Q: What does HSE06 with spin–orbit coupling give for valence-band holes in Ge2 O5 Sr1 in P-1, no. 2?
A: The Seebeck coefficient α for a doping density of 1e+18/cm³ at 300 K is 718 uV/K, the Seebeck coefficient α for a doping density of 1e+19/cm³ at 300 K is 520 uV/K, the Seebeck coefficient α for a doping density of 1e+20/cm³ at 300 K is 323 uV/K and the Seebeck coefficient α for a doping density of 1e+21/cm³ at 300 K is 135 uV/K.

Q: What does DFT (r2SCAN) give for Cr1 La1 S3 in Pnma, no. 62?
A: The CBM effective mass is 0.59 m0.

Task: estimate the DFT (r2SCAN) result for Pb6Sb6S17 in P21212.
Answer: hole effective mass along c 2.9 m0 and hole mass along the a-axis 4.2 m0

Task: estimate the DFT (r2SCAN) result for In1 Pd1 Pt2 Sn2 Y3 in Amm2, no. 38.
Answer: D(E_F) with spin-orbit interaction 0.37 per eV per atom